Computed values

Calculations on CoAu2(CN)8·8H2O (P-1) with r²SCAN+rVV10 yield a C44 of 12.9 GPa, a C55 of 10.2 GPa, a C66 of 6.2 GPa, a C14 of 1.6 GPa, a C15 of 3.4 GPa and a C16 of 0.0 GPa.
Calculations on monoclinic Mg₃Al₁₄O₂₄ (Cm, no. 8) with DFT-r2SCAN yield a maximum TSM electromechanical coupling k² of 0.2 %, a maximum effective transverse piezoelectric coefficient e_31,f of 0.21 C/m² and a (e_31,f²/ε)_max of 0.57 GPa.
With DFT-r2SCAN, we obtain for trigonal V₄Al₂CN (P-3m1, no. 164) a σ_abs/V for a small spherical nanoparticle in water at λ = 400–700 nm of 11 μm²/μm³ and a σ_abs/V for a small spherical nanoparticle in water at λ = 700–1350 nm of 6.9 μm²/μm³.
Calculations on monoclinic NdS₂(100) covered by cubic PrPt₂(100) with r²SCAN+rVV10 yield a shortest interatomic distance across the interface of 2.44 Å and an interface dipole potential step ΔV of -0.478 eV.
With DFT-r2SCAN, we obtain for melilite-type Nd₂Be₂SiO₇ a phonon free energy at 50 K of 86 meV/atom, a phonon free energy at 100 K of 85 meV/atom, a phonon free energy at 200 K of 79 meV/atom, a phonon free energy at 298 K of 67 meV/atom, a phonon free energy at 600 K of -4 meV/atom and a phonon free energy at 1000 K of -149 meV/atom.
Calculations on CsMgSbBr6 (P312) (at 3 GPa) with HISS yield a computed direct gap E_g,dir of 3.647 eV.
Calculations on holes in antifluorite sodium oxide with HSE06 + spin-orbit coupling (remark: The holes are so heavy that they may hop rather than move in bands, which the calculation assumes) yield a Seebeck coefficient S at T = 900 K and doping concentration 1e+18 cm⁻³ of 995 μV K⁻¹, a Seebeck coefficient S at T = 900 K and doping concentration 1e+19 cm⁻³ of 797 μV K⁻¹, a Seebeck coefficient S at T = 900 K and doping concentration 1e+20 cm⁻³ of 598 μV K⁻¹ and a Seebeck coefficient S at T = 900 K and doping concentration 1e+21 cm⁻³ of 400 μV K⁻¹.
With DFT-r2SCAN, we obtain for cubic ScMgNiPd (F-43m, no. 216) an incompressibility of 109 GPa.
Calculations on triclinic VSiTe₃ (P-1, no. 2) with DFT-HSE06 yield a computed band-gap energy of 0.6 eV.
Calculations on tetragonal NaCuC₂ (P4/mmm, no. 123) (-1% uniaxial strain along [100]) with r²SCAN+D4 (remark: doubtful) yield an average electronic part of the relative permittivity of 4.646 and a long-wavelength refractive index n_∞ averaged over polarisation directions of 2.155.
Calculations on RuPdGa2 (Fm-3m) with SCAN+rVV10 yield a computed band-gap energy of 0.0 eV.
Calculations on monoclinic Sc₂RhSi₃ (Cm, no. 8) with DFT-r2SCAN yield a C11 of 209 GPa, a C12 of 109 GPa, a C13 of 71.2 GPa, a C22 of 197 GPa, a C23 of 109 GPa and a C33 of 171 GPa.
In experiments on CuAlO2 (rhombohedral, R-3m), the density is 5.104 g/cm³ (X-ray). Calculations on 2H-copper aluminum oxide with r²SCANh yield a computed lowest direct bandgap of 3.63 eV, a density ρ of 5.17 g/cm3 and a decomposition energy ΔE_d (compound minus competing phases) of -33 meV/atom.
With DFT-r2SCAN, we obtain for monoclinic K₄In₂Si₈O₂₁ (P2₁/c, no. 14) an elastic shear modulus of 34.3 GPa, a Young's modulus E of 84.7 GPa, a Poisson ratio of 0.24, a density ρ of 3.09 g/cm3, a bulk modulus −V(∂P/∂V) of 48.5 GPa and an A_U of 0.97.
With r²SCAN+rVV10, we obtain for monoclinic Al₃AsSe₃ (Cm, no. 8) (at 300 K) a phononic part of the thermal conductivity of 11 W/m-K, a monoisotopic lattice thermal conductivity of 12 W/m-K, a phonon thermal conductivity κ_ph in grains of size 100 nm of 6.3 W/m-K, a phonon thermal diffusivity D_ph of 7.3 mm²/s, an isochoric volumetric heat capacity of 1.53 MJ/(m³ K) and a C_v-weighted anharmonic phonon linewidth as % of frequency of 0.69.
Calculations on Zn3SeTe2 (Imm2) with DFT-r2SCAN yield a formation enthalpy of -0.6 eV per atom.